| Crystal | Space group | Method | Result |
|---|---|---|---|
| Ba3GeO | No. 221 | DFT-PBEsol | volume of the conventional unit cell 149.1 Å³; number of formula units Z 1 |
| rhombohedral BiFeO3 | R3c | DFT-PBE | volume of the conventional unit cell (hexagonal axes) 383.2 Å³; number of atoms in the cell 30 |
| YSeS | No. 1 | MS0 | volume of the conventional unit cell 150.2 Å³; number of formula units Z 2; volume per atom 25.03 Å³ |
| Sc2Se2Te | No. 71 | DFT-PBEsol | volume of the conventional unit cell 257.6 Å³; number of formula units Z 2 |
| TaNb2Mo | Immm | r2SCAN+SOC | volume of the conventional unit cell 138.5 Å³; number of formula units Z 2 |
| Hf2TiNbO8 (hafnium titanium niobium oxide) | No. 8 | DFT-PBEsol | volume of the conventional unit cell (24 atoms) 324.7 Å³; volume per atom 13.53 Å³ |
| C6H6CeNO8S | No. 2 | r2SCAN+rVV10 | volume of the conventional unit cell 478.9 Å³; number of formula units Z 2 |
| LaAlSi2 (lanthanum aluminum silicide) | No. 164 | DFT-PBEsol | volume of the conventional unit cell 168.7 Å³; number of formula units Z 2 |
| rhombohedral aluminum carbide | No. 166 | DFT (LDA) | volume of the conventional unit cell (hexagonal axes, 21 atoms) 236.8 Å³; volume per atom 11.28 Å³ |
| Au3IBr | No. 63 | r2SCAN+D4 | volume of the conventional unit cell (40 atoms) 1137 Å³ |
| CaHfNbIr2 | I-4m2 | revTPSS | volume of the conventional unit cell (10 atoms) 209.4 Å³ |
| ZnVO3 (zinc vanadium oxide) | No. 63 | CHGNet 0.3.0 (machine-learned potential) | volume of the conventional unit cell (20 atoms) 293.3 Å³ |
| BaPbS2 (barium lead sulfide) | No. 166 | DFT-PBEsol | volume of the conventional unit cell (hexagonal axes, 12 atoms) 344.1 Å³ |
| Ca2UF8 (calcium uranium fluoride) | No. 139 | r2SCAN+U | volume of the conventional unit cell 332.2 Å³; number of formula units Z 2 |
| bismuth cobaltite | No. 57 | r2SCAN+U | volume of the conventional unit cell (Z = 4) 264.6 Å³ |
| pyrite-type osmium ditelluride | - | DFT-r2SCAN | volume of the conventional unit cell (12 atoms) 267.2 Å³ |
| ZrTiPd2Si2 (zirconium titanium palladium silicide) | No. 160 | HSEsol | volume of the conventional unit cell (hexagonal axes) 308.8 Å³; number of atoms in the cell 18 |
| V-Ru-Ag compound V2RuAg | No. 129 | DFT-r2SCAN | volume of the conventional unit cell 1141 Å³; number of atoms in the cell 80 |
| PbO2 | Pbcn | DFT-r2SCAN | volume of the conventional unit cell 332.9 Å³; number of atoms in the cell 24; volume per atom 13.87 Å³ |
| InScBi | P4/nmm | DFT-r2SCAN | volume of the conventional unit cell 161.2 Å³; number of formula units Z 2 |
| TaPd | P4/mmm | PET-OMat-S (machine-learned potential) | volume of the conventional unit cell (2 atoms) 32.71 Å³ |
| Ag2HgGeTeSSe2 | No. 1 | PET-OMAD-S (machine-learned potential) | volume of the conventional unit cell (8 atoms) 208.6 Å³; volume per atom 26.07 Å³ |
| As4Sb4TeSe5 | No. 10 | r2SCAN+rVV10 | volume of the conventional unit cell 364.1 Å³; number of formula units Z 1 |
| Li-Cu compound LiCu2 | No. 227 | DFT-r2SCAN | volume of the conventional unit cell (Z = 8) 319.7 Å³ |